Formula & Symmetry & System & measured & Method & Remark & Result \\
\hline
tetragonal Cs₂PdBrCl₅ & I4mm & - & - & r2SCAN+rVV10 & - & electron mass (in the ab plane) 0.95 m_e; electron mass (along c) 0.65 m_e \\
tetragonal Ca₂Sb & I4/mmm & - & - & HSE06+SOC & - & undoped conductivity over relaxation time (a, 300 K) 0.0012 ×10¹⁸ per Ω m s; undoped conductivity over relaxation time (a, 600 K) 0.22 ×10¹⁸ per Ω m s; undoped conductivity over relaxation time (a, 900 K) 1.5 ×10¹⁸ per Ω m s; undoped conductivity over relaxation time (c, 300 K) 0.00043 ×10¹⁸ per Ω m s; undoped conductivity over relaxation time (c, 600 K) 0.051 ×10¹⁸ per Ω m s; undoped conductivity over relaxation time (c, 900 K) 0.27 ×10¹⁸ per Ω m s \\
orthorhombic SrMgF₄ & Cmc2₁ & - & - & r2SCAN & - & mean Bader basin volume (Sr) 16.7 Å³; mean Bader basin volume (Mg) 4.4 Å³; mean Bader basin volume (F) 14.6 Å³ \\
rhombohedral CaB₂TiO₆ & R3̄c & - & - & PBEsol & - & lowest optical phonon at the zone centre (negative if imaginary) 67.19 cm⁻¹; mean electronic relative permittivity 4.106; long-wavelength refractive index (mean over directions) 2.026; birefringence (extraordinary less ordinary index) -0.237 \\
tetragonal Cu₃Pb & P4/nmm & - & - & r2SCAN & - & mean surface energy of the equilibrium shape 0.55 J/m²; share of the equilibrium shape on its main form of face 60 %; flatness of the equilibrium shape 3.48; elongation of the equilibrium shape 1; sphericity of the equilibrium shape 0.73; formation energy of a 5 nm particle 0.203 eV per atom \\
α-ZnP₂O₆ & - & - & - & r2SCAN & - & field gradient Vzz (Zn) -2.47 ×10²¹ V/m²; field gradient's asymmetry (Zn) 0.03; quadrupole coupling size (Zn) 7.29 MHz; highest NQR line (Zn) 2.19 MHz; field gradient Vzz (P) -7.42 ×10²¹ V/m²; field gradient's asymmetry (P) 0.30 \\
Sr2CoMoO6 & Fm-3m & - & Sr2CoMoO6 (tetragonal double perovskite, I4/m): Néel temperature 37 K (stoichiometric) & r2SCAN+U & - & Neel temperature 37 K; mean field temperature 50 K; Curie Weiss temperature -58 K; magnon bandwidth 9.2 meV; fastest magnon speed 6.4 km/s \\
triclinic Ga₂₇As₂₆N & P1 & antisite nitrogen on the gallium sublattice, 1a site (0.26, 0.52, 0.93), most favorable growth conditions for the defect & - & r2SCAN with HSE06 band edges & further charges may be stable & formation energy with Fermi level in mid gap 5.42 eV \\
KCa4(BO3)3 & Ama2 & O vacancy, site 4b at 0.25 0.03 0.59 & - & r2SCAN with HSE06 band edges & further charges may be stable & unpaired electrons (charge +2) 0.00; unpaired electrons (charge 0) 0.00; unpaired electrons (charge -1) 1; unpaired electrons (charge -2) 0.00 \\
tetragonal ZnBe₄S₂Se₃ & I4̄m2 & - & - & r2SCAN & - & density 3.908 g/cm³; mean distance to the nearest neighbour 2.207 Å; lattice constant a 3.637 Å; lattice constant c 25.86 Å; mean distance from the Be site to its 4 nearest neighbours 2.212 Å \\
tetragonal CuAlSnS₄ & I4̄ & (100) face & - & r2SCAN & - & surface energy 0.54 J/m2 \\
orthorhombic AgBiGeTe₃ & Imm2 & - & - & r2SCAN+rVV10 & - & states at the Fermi level 0.033 per eV per atom \\
rhombohedral Ti₂CoCuAl₄ & R3̄m & ε_biax = +1% in the (112̄0) plane, all other strains zero & - & SevenNet-l3i5 (machine-learned potential) & - & energy relative to the unstrained cell 2.310 meV/atom; mean in-plane stress, positive in tension 2.574 GPa \\
Ba2AuIn7 & P4mm & - & - & r2SCAN & - & width of hyperbolic range 0.00 eV; mean interband ε2 from 800 to 2500 nm 27 \\
tetragonal TiMoZn₆ & P4/mmm & - & - & r2SCAN & - & elastic constant (C11) 199 GPa; elastic constant (C12) 110 GPa; elastic constant (C13) 92.3 GPa; elastic constant (C33) 208 GPa; elastic constant (C44) 94.2 GPa; elastic constant (C66) 100 GPa \\
Heusler Co₂MnGa & Fm3̄m & - & ordered moment 3 μB (L21, for Mn) & rMGGAC & - & density of states within about 0.2 eV of the Fermi level 0.748 states/eV per atom; mean Fermi velocity 2.316 10⁵ m/s; spin polarisation near the Fermi level -0.70 %; largest spin moment on one atom 3.144 μB \\
monoclinic Ba₅Hg₂Sb₄O₂ & C2/m & - & - & r2SCAN+rVV10 & - & electrons per atom (filled shells, Sb 5p) 4.3; band centre from the Fermi level (filled shells, Sb 5p) -1.93 eV; electrons per atom (filled shells, O 2p) 5.3; band centre from the Fermi level (filled shells, O 2p) -2.36 eV \\
orthorhombic CaYGa & Pnma & - & - & r2SCAN & - & states at the Fermi level 0.081 per eV per atom \\
LiBaLaSe3 & Cmcm & - & - & r2SCAN+rVV10 & - & mean Bader basin volume (Li) 3.6 Å³; mean Bader basin volume (Ba) 28.2 Å³; mean Bader basin volume (La) 21.8 Å³; mean Bader basin volume (Se) 39.1 Å³ \\
SrTaRh2 & P4/mmm & - & - & r2SCAN & - & permittivity at 633 nm (ε1) 7.3; permittivity at 633 nm (ε2) 15 \\
monoclinic Rb₂SrCaAsP & Pm & - & - & r2SCAN & - & mean electron mass 0.27 m_e \\
Ag2TiF6 & P42/mnm & - & - & r2SCAN & has imaginary modes & electronic permittivity 2.85; refractive index 1.69; birefringence 0.012; reflectance below the gap 0.066; electronic polarisability 12.6 Å³ per formula unit; highest polar longitudinal frequency 641 cm-1 \\
CrW2Se2S4 & R3m & - & - & PBEsol+U & signs depend on the cell's orientation & piezoelectric strain coefficient (d11) -6.3 pC/N; piezoelectric strain coefficient (d12) 4.8 pC/N; piezoelectric strain coefficient (d13) 2.3 pC/N; piezoelectric strain coefficient (d15) -0.4 pC/N; piezoelectric strain coefficient (d24) 0.7 pC/N; piezoelectric strain coefficient (d26) 5.8 pC/N \\
monoclinic La₂O₂(O₂) & C2/m & nitrogen substituting for oxygen, 4i position, fractional coordinates 0.43, 0, 0.57 & - & r2SCAN with HSE06 band edges & - & unpaired electrons (charge +1) 2; unpaired electrons (charge 0) 1; unpaired electrons (charge -1) 0.00 \\
monoclinic Sr₂YBiO₆ & P2₁/c & - & - & GW (G₀W₀@r2SCAN) & - & calculated least direct gap 4.60 eV; quasiparticle weight at valence top 0.75; quasiparticle weight at conduction bottom 0.80; calculated band gap with spin-orbit coupling 4.47 eV; calculated least direct gap with spin-orbit coupling 4.64 eV \\
triclinic CuRe₂O₈ & P1̄ & - & - & r2SCAN+rVV10 & - & layer electron affinity 6.88 eV; layer net moment 1 μB per formula unit; layer thickness between outermost nuclei 6.92 Å; layer spacing in the crystal 6.93 Å; shortest contact between layers 2.93 Å \\
ZrHfRu & I4mm & - & - & PBEsol & - & lowest optical phonon at the zone centre (negative if imaginary) 130.9 cm⁻¹; resistivity from phonons at 300 K (in the basal plane) 19.20 μΩ cm; resistivity from phonons at 300 K (along c) 51.19 μΩ cm; electron-phonon coupling constant λ 0.474; electrons' mean free path at 300 K 4.592 nm \\
LiI & P-3m1 & - & - & rVV10 & - & lowest optical phonon at the zone centre (negative if imaginary) 45.42 cm⁻¹ \\
orthorhombic FrPdO₂ & Cmcm & - & - & TASK & - & density of states within about 0.2 eV of the Fermi level 0.694 states/eV per atom \\
Sr2STe & P4/nmm & - & - & r2SCAN & - & volume 36.7 Å³/atom \\
orthorhombic ordered Cd₀.₂₅Zn₀.₇₅S & Pmn2₁ & (010) face & - & r2SCAN+rVV10 & - & surface energy 0.61 J/m2 \\
rhombohedral MgLa₂FeS₆ & R3̄ & - & - & PBEsol & - & lowest optical phonon at the zone centre (negative if imaginary) 75.28 cm⁻¹ \\